{"compound": "TbSiSe3", "space_group": "R-3", "method": "HSE06", "remark": "4f levels left out", "calculated least direct gap [eV]": 2.22, "calculated band gap with spin-orbit coupling [eV]": 2.16}
{"compound": "Sc2(HPO3)3", "space_group": "P63/m", "method": "HSE06", "calculated least direct gap [eV]": 6.80, "calculated band gap with spin-orbit coupling [eV]": 6.77}
{"compound": "nickel molybdenum chloride NiMoCl6", "space_group": "R-3", "method": "r2SCAN+U+rVV10", "calculated least direct gap [eV]": 0.87}
{"compound": "MgPtCm2O6", "space_group": "P21/c", "method": "HSE06", "calculated least direct gap [eV]": 3.82, "calculated band gap with spin-orbit coupling [eV]": 3.66}
{"compound": "strontium chromium nitride Sr3CrN4", "space_group": "Pmn21", "method": "HSE06", "calculated least direct gap [eV]": 2.54, "calculated band gap with spin-orbit coupling [eV]": 2.46}
{"compound": "Sr2Bi2O2Te3", "space_group": "C2/m", "method": "HSE06", "calculated least direct gap [eV]": 1.65}
{"compound": "sodium lithium neptunium iodide Na2LiNpI6", "space_group": "R3", "method": "r2SCAN+U", "calculated least direct gap [eV]": 2.63, "calculated band gap with spin-orbit coupling [eV]": 2.55}
{"compound": "CsTlSiSe3", "space_group": "P-1", "method": "HSE06", "calculated least direct gap [eV]": 2.88, "calculated band gap with spin-orbit coupling [eV]": 2.56, "calculated least direct gap with spin-orbit coupling [eV]": 2.75}
{"compound": "potassium bismuth indium sulfide K3Bi2InS6", "space_group": "P-3m1", "method": "HSE06", "calculated least direct gap [eV]": 2.61}
{"compound": "Sr5SiSb2", "space_group": "Pnma", "method": "r2SCAN+rVV10", "calculated least direct gap [eV]": 0.75, "calculated band gap with spin-orbit coupling [eV]": 0.72}
{"compound": "MgSiF6", "space_group": "Fm-3m", "method": "HSE06", "calculated least direct gap [eV]": 10.02}
{"compound": "potassium neodymium holmium telluride K2NdHoTe4", "space_group": "P2/m", "method": "HSE06", "remark": "4f levels left out", "calculated least direct gap [eV]": 1.86, "calculated band gap with spin-orbit coupling [eV]": 1.56, "calculated least direct gap with spin-orbit coupling [eV]": 1.56}
{"compound": "In2TeSe2", "space_group": "I41md", "method": "HSE06", "calculated least direct gap [eV]": 2.20}
{"compound": "SrB4Se7", "space_group": "Pmn21", "method": "r2SCAN", "calculated least direct gap [eV]": 2.67}
{"compound": "magnesium mercury selenide MgHg2Se3", "space_group": "Imm2", "method": "r2SCAN+rVV10", "calculated least direct gap [eV]": 0.49, "calculated band gap with spin-orbit coupling [eV]": 0.41}
{"compound": "cesium zirconium arsenide Cs2ZrAs2", "space_group": "Ibam", "method": "HSE06", "calculated least direct gap [eV]": 1.16, "calculated band gap with spin-orbit coupling [eV]": 1.16}
{"compound": "PbFCl-type BaHBr", "method": "HSE06", "calculated least direct gap [eV]": 4.10, "calculated band gap with spin-orbit coupling [eV]": 4.07}
{"compound": "C10H13NO6", "space_group": "P1", "method": "HSE06", "calculated least direct gap [eV]": 5.50, "calculated band gap with spin-orbit coupling [eV]": 5.41}
{"compound": "gadolinium bismuth oxide GdBi3O6", "space_group": "P-1", "method": "r2SCAN+rVV10", "calculated least direct gap [eV]": 3.09}
{"compound": "calcium arsenide Ca3As4", "space_group": "Fdd2", "method": "HSE06", "calculated least direct gap [eV]": 1.26, "calculated band gap with spin-orbit coupling [eV]": 0.97}
{"compound": "Ti(AsO4)F", "space_group": "C2/c", "method": "HSE06", "calculated least direct gap [eV]": 4.76, "calculated band gap with spin-orbit coupling [eV]": 4.56}
{"compound": "PbGaO(BO3)", "space_group": "Pnma", "method": "HSE06", "calculated least direct gap [eV]": 4.45}
{"compound": "RbMg4Sb2As", "space_group": "P4/mmm", "method": "HSE06", "calculated least direct gap [eV]": 1.44, "calculated band gap with spin-orbit coupling [eV]": 1.27, "calculated least direct gap with spin-orbit coupling [eV]": 1.27}
{"compound": "Lu4Hf3O12", "space_group": "P-1", "method": "HSE06", "calculated least direct gap [eV]": 6.14, "calculated band gap with spin-orbit coupling [eV]": 6.12}
{"compound": "calcium gold scandium telluride CaAuScTe3", "space_group": "Cmcm", "method": "HSE06", "calculated least direct gap [eV]": 0.98, "calculated band gap with spin-orbit coupling [eV]": 0.66, "calculated least direct gap with spin-orbit coupling [eV]": 0.77}
{"compound": "indium titanium telluride InTi4Te8", "space_group": "R3m", "method": "HSE06", "calculated least direct gap [eV]": 0.69}
{"compound": "wolframite-type MnMoO4", "method": "HSE06", "calculated least direct gap [eV]": 2.94, "calculated band gap with spin-orbit coupling [eV]": 2.81, "density [g/cm³]": 5.19, "energy above competing phases [meV/atom]": 28, "measured": "MnMoO4 (monoclinic, C2/m): density 4.05 g/cm³ (298 K)"}
{"compound": "cesium manganese fluoride Cs4Mn3F10", "space_group": "I4/mmm", "method": "r2SCAN+U", "calculated least direct gap [eV]": 4.75}
{"compound": "radium plutonium oxide RaPuO4", "space_group": "Pbcm", "method": "r2SCAN+U", "calculated least direct gap [eV]": 1.20, "calculated band gap with spin-orbit coupling [eV]": 0.99}
{"compound": "C16H18NO3P", "space_group": "P-1", "method": "HSE06", "calculated least direct gap [eV]": 5.12, "calculated band gap with spin-orbit coupling [eV]": 5.12}
{"compound": "silver lead plutonium chloride Ag2PbPuCl8", "space_group": "P-1", "method": "HSE06", "calculated least direct gap [eV]": 0.90}
{"compound": "As2O5", "space_group": "C2/c", "method": "HSE06", "calculated least direct gap [eV]": 3.90, "calculated band gap with spin-orbit coupling [eV]": 3.89}